Simulation summary

| Formula | Symmetry | System | Method | Remark | Result |
|---|---|---|---|---|---|
| MnPt3O8 | R-3m | - | PBEsol+DMFT | - | largest lasting moment of a d shell in the paramagnet 3.030 μB; largest instantaneous moment of a d shell 3.212 μB |
| MnFeGe | Pmmn | (0 1 0) face, 7.5 Å film | PBEsol+DMFT | - | largest lasting moment of a d shell in the paramagnet 3.800 μB; largest instantaneous moment of a d shell 3.899 μB |
| Co2RhAl3 | P4/mmm | - | PBEsol+DMFT | - | largest lasting moment of a d shell in the paramagnet 0.192 μB; largest instantaneous moment of a d shell 1.337 μB; mass enhancement of the quasiparticles 1.445 |
| Au2Cr2O7 | C2/m | - | PBEsol+DMFT | - | largest lasting moment of a d shell in the paramagnet 0.427 μB; largest instantaneous moment of a d shell 1.785 μB; mass enhancement of the quasiparticles 1.386 |
| Co3Ni | R-3m | (11-20) face, 4.9 Å film | PBEsol+DMFT | - | largest lasting moment of a d shell in the paramagnet 1.411 μB; largest instantaneous moment of a d shell 1.808 μB; mass enhancement of the quasiparticles 3.315 |
| Co5NiS8 | I-4m2 | neutral Co vacancy defect (6-fold site), 28-atom cell | PBEsol+DMFT | - | largest lasting moment of a d shell in the paramagnet 0.374 μB; largest instantaneous moment of a d shell 1.542 μB |
| Fe4Co3Ni | Pmmm | - | PBEsol+DMFT | - | largest lasting moment of a d shell in the paramagnet 2.310 μB; largest instantaneous moment of a d shell 2.616 μB |
| Pb2Mn2STe3 | C2/m | - | PBEsol+DMFT | not the ground state | largest lasting moment of a d shell in the paramagnet 4.838 μB; largest instantaneous moment of a d shell 4.855 μB |
| TiRhCoCd | I-4m2 | on the lattice of TiRhCoIn | PBEsol+DMFT | - | largest lasting moment of a d shell in the paramagnet 0.178 μB; largest instantaneous moment of a d shell 1.597 μB; mass enhancement of the quasiparticles 1.356 |
| Co2Pd2Ni3 | R3m | - | PBEsol+DMFT | - | largest lasting moment of a d shell in the paramagnet 1.520 μB; largest instantaneous moment of a d shell 1.853 μB; mass enhancement of the quasiparticles 3.226 |
| Hf2CoSn | P2_1/m | (1 0 0) face, 10.9 Å film | PBEsol+DMFT | - | largest lasting moment of a d shell in the paramagnet 0.086 μB; largest instantaneous moment of a d shell 1.436 μB; mass enhancement of the quasiparticles 1.062 |
| La2FeAlO6 | P4/mmm | - | PBEsol+DMFT | - | largest lasting moment of a d shell in the paramagnet 4.627 μB; largest instantaneous moment of a d shell 4.661 μB |
| MoPt6Ni5 | Cmmm | Ga substituting for Pt (next to 2 Mo, 6 Ni and 4 Pt), 1 in 18 | PBEsol+DMFT | - | largest lasting moment of a d shell in the paramagnet 0.343 μB; largest instantaneous moment of a d shell 1.781 μB |
| Fe4Pt4AlGa | P2/m | - | PBEsol+DMFT | - | largest lasting moment of a d shell in the paramagnet 2.273 μB; largest instantaneous moment of a d shell 2.611 μB |
| Nb2GaCl6 | C2/m | - | PBEsol+DMFT | - | largest lasting moment of a d shell in the paramagnet 0.020 μB; largest instantaneous moment of a d shell 1.597 μB; mass enhancement of the quasiparticles 1.116 |
| chromium ditelluride | Pnnm | -1% biaxial strain in the (001) plane | PBEsol+DMFT | not the ground state | largest lasting moment of a d shell in the paramagnet 2.602 μB; largest instantaneous moment of a d shell 3.014 μB |
| manganese fluorotitanate | Fm-3m | -1.5% biaxial strain in the (111) plane | PBEsol+DMFT | - | largest lasting moment of a d shell in the paramagnet 4.890 μB; largest instantaneous moment of a d shell 4.901 μB |
| V6NiP | Pm-3 | - | PBEsol+DMFT | - | largest lasting moment of a d shell in the paramagnet 0.338 μB; largest instantaneous moment of a d shell 1.887 μB; mass enhancement of the quasiparticles 1.380 |
| PdHF6 | C2/m | +0.75% biaxial strain in the (001) plane | PBEsol+DMFT | - | largest lasting moment of a d shell in the paramagnet 0.579 μB; largest instantaneous moment of a d shell 1.326 μB |
| K2LaRuO6 | Fm-3m | - | PBEsol+DMFT | - | largest lasting moment of a d shell in the paramagnet 0.487 μB; largest instantaneous moment of a d shell 1.761 μB; mass enhancement of the quasiparticles 1.264 |
| Cr8Co | I4/mmm | +4.5% biaxial strain in the (001) plane, other dimensions held | PBEsol+DMFT | - | largest lasting moment of a d shell in the paramagnet 1.012 μB; largest instantaneous moment of a d shell 2.078 μB |
| RhCo3Ni2Ga6 | I4/mmm | -3% biaxial strain in the (110) plane | PBEsol+DMFT | - | largest lasting moment of a d shell in the paramagnet 0.301 μB; largest instantaneous moment of a d shell 1.405 μB; mass enhancement of the quasiparticles 1.454 |
| B2 TiCo | Pm-3m | Ag substituting for Ti, 12.5% Ag | PBEsol+DMFT | - | largest lasting moment of a d shell in the paramagnet 0.365 μB; largest instantaneous moment of a d shell 1.626 μB |
| PbSrCrSnO6 | F-43m | on the lattice of BaSrCrSnO6 | PBEsol+DMFT | - | largest lasting moment of a d shell in the paramagnet 1.990 μB; largest instantaneous moment of a d shell 2.321 μB |
| C40 chromium disilicide | P6_222 | Co atom occupying a Si lattice site, 1 in 18 | PBEsol+DMFT | - | largest lasting moment of a d shell in the paramagnet 0.583 μB; largest instantaneous moment of a d shell 1.909 μB |
| MgTi2O4 | Cmcm | - | PBEsol+DMFT | - | largest lasting moment of a d shell in the paramagnet 0.200 μB; largest instantaneous moment of a d shell 1.341 μB; mass enhancement of the quasiparticles 1.432 |
| Sc2CrNi9 | P4/mmm | +1.5% uniaxial strain along [001] | PBEsol+DMFT | - | largest lasting moment of a d shell in the paramagnet 1.679 μB; largest instantaneous moment of a d shell 2.618 μB; mass enhancement of the quasiparticles 2.333 |
| Ti2Si3C5 | R3m | - | PBEsol+DMFT | - | largest lasting moment of a d shell in the paramagnet 0.031 μB; largest instantaneous moment of a d shell 1.476 μB |
| CrSi4P4 | P1 | - | PBEsol+DMFT | - | largest lasting moment of a d shell in the paramagnet 2.066 μB; largest instantaneous moment of a d shell 2.621 μB |
| IrCoPb2 | P4/mmm | - | PBEsol+DMFT | - | largest lasting moment of a d shell in the paramagnet 1.139 μB; largest instantaneous moment of a d shell 1.661 μB; mass enhancement of the quasiparticles 2.666 |
| Ir | - | (0001) film, about 13 Å thick, with Ru for the outermost Ir | PBEsol+DMFT | - | largest lasting moment of a d shell in the paramagnet 0.173 μB; largest instantaneous moment of a d shell 1.627 μB; mass enhancement of the quasiparticles 1.104 |
| RuWO5 | Amm2 | - | PBEsol+DMFT | - | largest lasting moment of a d shell in the paramagnet 0.206 μB; largest instantaneous moment of a d shell 1.543 μB |